Computed values

AlGaCaSe4 (space group P4/nbm) | r²SCAN+rVV10 | total spin moment per formula unit: 0.00 μB
RbBO2 (space group R-3c) | r2SCAN | total magnetic moment: 0.00 μB/formula unit
Co4FeV3 (space group I4/mmm) | PBEsol | magnetic moment: 0.00 μB/formula unit
CoPrSi (space group P4/nmm) | HSE06 (remark: other calculations of this phase find no net moment) | total spin moment: 2.41 μB/formula unit
OsCe3 (space group Pnma) | r2SCAN | net magnetic moment: 3.5 μB per formula unit
Gd2Ni8AlGe (space group Immm) | HSE06 (remark: another spin order may be lower) | net moment per formula unit: 13.04 μB
In3LiAs2S2 (space group P-4m2) | r²SCAN+rVV10 | total spin moment: 0.00 μB per formula unit
FeV2Na3O6 (space group C2/m) | r2SCAN | net moment: 0.00 μB per formula unit